DFT results

crystal & symmetry & theory & remark & total spin moment [μB per formula unit] \\
\hline
BiAuTe$_{2}$ & R$\bar{3}$m, #166 & r2SCAN+rVV10 & - & 0.00 \\
Co$_{5}$Pd & P4/mmm, #123 & DFT (LDA) & - & 8.37 \\
Ca$_{3}$Ni$_{7}$B$_{2}$ & R$\bar{3}$m, #166 & DFT (PBE) & - & 0.00 \\
La2Th2TlSb3 & P4/mmm & r2SCAN+rVV10 & - & 0.00 \\
NiFe & I4$_{1}$/amd, #141 & BEEF-vdW & - & 3.34 \\
Rb2KRuF6 & Fm-3m & DFT (PBEsol) & another spin order may be lower & 1.0 \\
LaCuS$_{2}$ & P2$_{1}$/c, #14 & DFT (r2SCAN) & - & 0.00 \\
UPd2Si2 & I4/mmm & DFT (r2SCAN) & - & 0.00 \\
CsGaTe$_{2}$ & C2/c, #15 & DFT (r2SCAN) & - & 0.00 \\
CaV$_{2}$O$_{5}$ & Cmcm, #63 & DFT (r2SCAN) & other calculations of this phase find no net moment & 2.0 \\
CoAgCu$_{2}$ & P2/m, #10 & DFT (PBE) & another spin order may be lower & 1.48 \\
Li5Cu3O6(O2)2 & C2/m & DFT (PBE) & - & 2.02 \\
K2NaFeO3 & Cmce & DFT (r2SCAN) & - & 0.00 \\
Mg$_{3}$Au$_{6}$In & P2$_{1}$/m, #11 & DFT (r2SCAN) & - & 0.00 \\
CsReCl$_{6}$ & R$\bar{3}$, #148 & r2SCAN+SOC & - & 1.91 \\
CsMnBi & P4/nmm & DFT (r2SCAN) & - & 0.00 \\
Li$_{16}$Mn$_{6}$SeO$_{23}$ & Cm, #8 & r2SCAN+U & the magnetic order is undecided & 18.00 \\
Ag$_{2}$SnV$_{3}$S$_{6}$ & P$\bar{6}$2m, #189 & DFT (r2SCAN) & - & 0.00 \\
LiBe$_{5}$NOF$_{12}$ & P1, #1 & r2SCAN+rVV10 & - & 0.00 \\
Sr2ZnSi3 & Fmmm & DFT (r2SCAN) & - & 0.00 \\
B1 sodium fluoride & - & DFT (r2SCAN) & - & 0.00 \\
La$_{2}$Fe$_{2}$Te$_{5}$ & Cmc2$_{1}$, #36 & DFT (r2SCAN) & - & 0.00 \\
trititanium pentoxide (Ti$_{3}$O$_{5}$) & C2/m, #12 & DFT (r2SCAN) & - & 0.00 \\
CrTiO$_{3}$ & Cmmm, #65 & r2SCAN+U & - & 0.00 \\